Task: estimate the GGA-PBEsol result for tetragonal NaLiBe$_{2}$Sb$_{2}$ (sodium lithium beryllium antimonide) (space group P4mm).
Answer: unit cell volume 118.8 Å³ and number of formula units Z 1